Computed values

orthorhombic NiNb₄ [Fmmm, no. 69] by LDA -> average DOS within approximately ±0.2 eV of the Fermi level 1.013 states/eV per atom
cubic BiTe [Fm3̄m, no. 225], biaxially strained by +1.5% in the (001) plane by PBEsol+SOC -> average DOS within approximately ±0.2 eV of the Fermi level 0.570 states/eV per atom, average Fermi velocity 10.28 10⁵ m/s
tetragonal CoRhBaSb₂ [I4̄m2, no. 119] by r2SCAN+rVV10 -> average DOS within approximately ±0.2 eV of the Fermi level 0.542 states/eV per atom, spin polarization P close to the Fermi level 2.30 %, maximum site-projected spin moment 1.610 Bohr magnetons
orthorhombic Ru₄Sr₂Si₂AsP [Amm2, no. 38], uniaxially strained by -3% along [010] by optB88-vdW -> average DOS within approximately ±0.2 eV of the Fermi level 0.456 states/eV per atom
CaNiCu2 [R3m] by r2SCAN -> average DOS within approximately ±0.2 eV of the Fermi level 0.435 states/eV per atom, average Fermi velocity 5.798 10⁵ m/s
monoclinic Mo₂TiSi₃Ge₃ [C2, no. 5] by LDA -> average DOS within approximately ±0.2 eV of the Fermi level 0.401 states/eV per atom
CaRhSi [P4/nmm] by vdW-DF-cx -> average DOS within approximately ±0.2 eV of the Fermi level 0.475 states/eV per atom
hcp Cu by HSE06 -> average DOS within approximately ±0.2 eV of the Fermi level 0.245 states/eV per atom, average Fermi velocity 13.39 10⁵ m/s
Ni3In [I4/mmm] by r2SCAN+rVV10 -> average DOS within approximately ±0.2 eV of the Fermi level 1.371 states/eV per atom, average Fermi velocity 1.881 10⁵ m/s, Drude plasma energy ħω_p averaged over directions 4.359 eV, unscreened plasma energy in the basal plane 3.922 eV, intraband plasma frequency ωp (E ∥ c) 5.122 eV, ⟨ρλ⟩ (orientational average) 9.325 10⁻¹⁶ Ω m²
TaS2 [R-3m], -3% uniaxial strain along [11-20] by rev-vdW-DF2 -> average DOS within approximately ±0.2 eV of the Fermi level 0.482 states/eV per atom, average Fermi velocity 5.390 10⁵ m/s, E(ε) − E(0) 9.515 meV/atom, applied uniaxial stress (σ > 0 for tension) -5.172 GPa
tetragonal NiHfSr₂O₆ [P4/mmm, no. 123], -2.25% equibiaxial strain in (110), other strain components zero by LDA (remark: doubtful: the average over energy may be far from the value at the Fermi level itself, and can even change the other way) -> average DOS within approximately ±0.2 eV of the Fermi level 0.977 states/eV per atom
β-Nb2C [P-31m], +1.12% shear strain between [11-20] and [1-100] by HSE06 -> average DOS within approximately ±0.2 eV of the Fermi level 0.295 states/eV per atom
orthorhombic PbSiGe₂ [Pmm2, no. 25] by SCAN -> average DOS within approximately ±0.2 eV of the Fermi level 0.080 states/eV per atom
(100)-oriented tetragonal Ni₂PdCo surface [I4̄m2, no. 119], 7.1 Å thick film by rMS-RPBEl -> average DOS within approximately ±0.2 eV of the Fermi level 0.976 states/eV per atom, spin polarization P close to the Fermi level -70.74 %, maximum site-projected spin moment 2.110 Bohr magnetons
orthorhombic TiZrHf₂N₄ [Pmm2, no. 25] by PBEsol -> average DOS within approximately ±0.2 eV of the Fermi level 0.346 states/eV per atom, G_Hill 172.1 GPa, Young's modulus (Voigt–Reuss–Hill average) 427.5 GPa, Voigt-Reuss-Hill Poisson ratio ν_VRH 0.242, longitudinal sound speed in the polycrystalline material 6.984 km s⁻¹, transverse acoustic velocity vT in polycrystalline form 4.075 km s⁻¹
monoclinic Al₆Nb [C2/m, no. 12] by LDA -> average DOS within approximately ±0.2 eV of the Fermi level 0.492 states/eV per atom